DFT results

| crystal | symmetry | system | theory | remark | result |
|---|---|---|---|---|---|
| Ca₂Rh₅ZnB₂ | P4/mbm | - | r2SCAN | - | electron occupation of the 4d subshell per rhodium atom 8.5; mean energy of the filled rhodium 4d states measured from the Fermi level -2.49 eV; electron occupation of the 3d subshell per zinc atom 10; mean energy of the filled zinc 3d states measured from the Fermi level -6.77 eV; electron occupation of the 2p subshell per boron atom 2.4; mean energy of the filled boron 2p states measured from the Fermi level -4.03 eV |
| BaPBiO₆ | P312 | - | PET-MAD-S 1.6+D3(BJ) (machine-learned potential) | - | second-order elastic constant C44 36.49 GPa; ν (Hill average) 0.323; polycrystalline P-wave velocity 5.148 km s⁻¹; S-wave velocity of the polycrystalline material 2.632 km s⁻¹; Debye temperature ΘD from the average sound velocity 360.0 K |
| HfPd₈In₂ | C2/m | - | r2SCAN | - | Re(ε) at 633 nm -3.1; imaginary part of the dielectric constant at a wavelength of 633 nm 20 |
| Ag₂ClI | P3m1 | +0.5% uniaxial strain along [11-20] | PBEsol | - | average volume per atom 29 Å³/atom |
| Pd₄Au₃Pb | I4/mmm | - | r2SCAN | - | ρ_calc 15.03 g/cm^3; formation energy with respect to competing phases 19 meV atom⁻¹; atomization energy per atom 3.87 eV per atom; Fermi-level density of states 0.39 per eV per atom |
| Pd₂F₅ | C2/c | - | r2SCAN | has imaginary modes | frequency of the most unstable phonon mode -401 cm^-1 |
| In1.792Lu0.208O3 | Ia-3 | random alloy | HSE06 | - | computed energy band gap 3.0 eV |
| SrCaAu₂P₂ | Imm2 | - | HSE06 | doubtful: it includes the strain energy of another functional's geometry | formation energy per atom -0.9 eV per atom |
| NiCu₂Al₆ | Immm | - | r2SCAN | - | unscreened Drude ħω_p 7.83 eV; minimum unscreened ħω_p over polarizations 7.63 eV; lowest plasmon energy ħω_pl 2.15 eV; photon-energy span of the clear window above the plasmon 0.00 eV; plasmonic FOM (−Re ε/Im ε) at 633 nm 1.9; solar absorptance of an opaque sample 26 % |
| RhIrBr6 | C2 | - | r2SCAN+rVV10 | - | energy above the ground-state hull 0.0 meV atom⁻¹; atomization energy per atom 3.26 eV per atom; ρ_calc 6.18 g/cm^3; ΔHf (incl. SOC) -0.473 eV per atom |
| Cs2TlTiBr6 | P-1 | - | r2SCAN+U+rVV10 shifted to the HSE06 gap | - | n (λ = 589 nm, E at 22° to c) 1.96; refractive index at 589 nm for light polarized at 48° to a 1.98; refractive index n at 55° from [010] (λ = 589 nm) 1.99 |
| Cs₂PtSb₂ | Cmcm | - | r2SCAN+rVV10 shifted to the HSE06 gap | - | refractive index in the long-wavelength limit 3.03; electronic dielectric constant 9.19; RI at 589 nm 3.15; long-wavelength birefringence 0.354; birefringence at a wavelength of 589 nm 1.159; photon energy hν at the 1 per micron onset of direct absorption 1.44 eV |
| Sn₃GeO₈ | P4̄m2 | at 10 GPa | r2SCAN | - | lattice constant a 3.878 Å; c 9.702 Å; ρ_calc 6.337 g/cm^3; ⟨dNN⟩ 1.949 Å; smallest first-neighbour distance of oxygen 1.832 Å; maximum first-shell bond length around oxygen 2.074 Å |
| Ba₂TeO₅ | C2/c | conduction-band electrons | r2SCAN + spin-orbit coupling | - | peak τ-scaled power factor σS²/τ at 300 K 3.1 ×10¹⁰ W/(m K² s); peak τ-scaled power factor σS²/τ at 600 K 8.0 ×10¹⁰ W/(m K² s); peak τ-scaled power factor σS²/τ at 900 K 14 ×10¹⁰ W/(m K² s) |
| Ca₃Al₂O₆ | I4/mmm | - | r2SCAN | - | mn* parallel to the (001) plane 0.62 m₀; electron effective mass me* along the c direction 1.4 m₀ |
| SrCaTi2N4 | P4mm | - | r2SCAN | - | specific heat at constant volume at 298 K 0.546 J/(g K) |
| ZrTa5Al2C4 | P-3m1 | Nb substituting for Ta (site 3 of 3), 1 in 20 | r2SCAN+SOC | - | density of states N(E) averaged over approximately EF ± 0.4 eV 0.244 states/eV per atom |
| Sc₂Ni₃Ru | P6₃/mmc | - | r2SCAN | - | mean E_vac for a set of vacancies 1.78 eV |
| NbAs₂ | C2/m | started as C2 | PBEsol | - | isotropic shear modulus μ (Hill approximation) 97.01 GPa; modulus of elasticity (Hill average) 236.2 GPa; relative energy vs. the C2/m polymorph 0.00 meV atom⁻¹; ν (Hill average) 0.217; polycrystalline P-wave velocity 5.952 km s⁻¹; S-wave velocity of the polycrystalline material 3.576 km s⁻¹ |
| MgCd3S2Se2 | R3m | at 4.5 GPa | PBEsol | - | average volume per atom 24 Å³/atom |
| C₉H₁₅CoNO₇P₂ | Cc | - | r2SCAN+rVV10 | - | average volume per atom 9 Å³/atom |
| MnNi2 | Cmmm | - | r2SCAN with spin-orbit coupling, self-consistent | - | MCA constant K from self-consistent r2SCAN calculations 0.232 MJ/m³; self-consistent r2SCAN magnetic anisotropy energy per magnetic atom 0.017 meV |
| CoNi | R-3m | - | PBEsol+DMFT | - | largest screened d-shell local moment in the paramagnetic phase 0.938 μ_B; maximum equal-time d-shell moment 1.660 μ_B; effective mass enhancement 2.366 |
| BiCuO₂ | P2/c | - | r2SCAN+U+rVV10 | - | computed smallest valence-to-conduction band separation at the same k-point 1.79 eV |